Q: What does r2SCAN+rVV10 give for orthorhombic strontium arsenide (Pnma)?
A: The unit cell volume is 634.4 Å³, the number of formula units Z is 4 and the volume per atom is 31.72 Å³.

Task: estimate the r2SCAN+U result for Rb2ScTiCl6 (P-3m1).
Answer: cell volume (10 atoms) 274.3 Å³

Task: estimate the HSEsol result for tetragonal SrTeSe₂ (P4mm).
Answer: unit cell volume (4 atoms) 113.0 Å³

Q: What does PET-MAD-S 1.6 (machine-learned potential) give for hexagonal Ta₃N (P6̄m2)?
A: The conventional cell volume is 58.60 Å³ and the number of formula units Z is 1.